When GeLaMn (P4/nmm) is calculated with BEEF-vdW, the net moment is 0.63 μB/atom.
We ran r2SCAN meta-GGA on FeGe3Mn3 (P-6c2) and found that its net moment is 0.00 μB/atom.
When Co2NiPdRu4 (Amm2) (at the lattice parameters of Fe4Co2PdNi) is calculated with r2SCAN meta-GGA (remark: doubtful: it relaxed to a cell whose proportions differ from the given one's by over 8%), the net moment is 0.54 μB/atom.
We ran r2SCAN+U on K3MnO3 (P21/c) and found that its net moment is 0.00 μB/atom.
When Ra3Ga5 (P63/mmc) is calculated with r2SCAN meta-GGA, the net moment is 0.00 μB/atom.
We ran r2SCAN+rVV10 on CdLu2Se4 (Imma) and found that its net moment is 0.00 μB/atom.
When Co3PdPt(11-20) (R3m) (film thickness 6.6 Å) is calculated with DFT-LDA, the net moment is 1.22 μB/atom.
We ran r2SCAN meta-GGA on Na2TiO3 (Cmc21) and found that its net moment is 0.00 μB/atom.